DFT results

CFe2Si2Tb2 in C2/m; DFT (r2SCAN); conventional cell volume 220.5 Å³; number of atoms in the cell 14
W13PbAs2 in P4/mmm; DFT (r2SCAN); conventional cell volume (Z = 1) 271.2 Å³; volume per atom 16.95 Å³
LiNbO3-type FeInO3; r2SCAN+U; conventional cell volume (hexagonal axes) 340.2 Å³; number of atoms in the cell 30
LuRu3B2 in P6/mmm; DFT (PBEsol); conventional cell volume 76.04 Å³; number of atoms in the cell 6
KLaO in P4/nmm; DFT (r2SCAN); conventional cell volume (6 atoms) 245.9 Å³
CdZn3O4 in R-3m; MACE-MPA-0+D3(BJ) (machine-learned potential); conventional cell volume (hexagonal axes, 24 atoms) 256.9 Å³; volume per atom 10.71 Å³
Li3La3Sb4 (lithium lanthanum antimonide) in I-43d; DFT (r2SCAN); conventional cell volume (Z = 4) 1020 Å³
La-Rh-In compound La3RhIn5 in P-62m; DFT (PBEsol); conventional cell volume (9 atoms) 231.8 Å³
Ta-Pd compound Ta4Pd in I4/m; HISS; conventional cell volume (Z = 2) 174.0 Å³; volume per atom 17.40 Å³
Er-Mn-Sn compound ErMn4Sn2 in I4/mcm; DFT (PBE); conventional cell volume (Z = 4) 486.6 Å³
Ta-Au compound TaAu in P4/nmm; MACE-MPA-0 (machine-learned potential); conventional cell volume (Z = 2) 70.54 Å³
Mg-Y-Ir-Zn compound MgY3Ir3Zn2 in Amm2; DFT (PBEsol); conventional cell volume (Z = 2) 340.7 Å³; volume per atom 18.93 Å³
La8Al2W14O51 (lanthanum aluminum tungsten oxide) in P-3; DFT (r2SCAN); conventional cell volume 983.2 Å³; number of atoms in the cell 75
Mg-Zr compound Mg7Zr in I4/mmm; DFT (r2SCAN); conventional cell volume (Z = 2) 356.5 Å³; volume per atom 22.28 Å³
LiCdZnTe3 (lithium cadmium zinc telluride) in P-3m1; r2SCAN+rVV10; conventional cell volume 352.0 Å³; number of formula units Z 2
ScZr3N (scandium zirconium nitride) in Pm-3m; DFT-LDA; conventional cell volume 89.95 Å³; number of formula units Z 1; volume per atom 17.99 Å³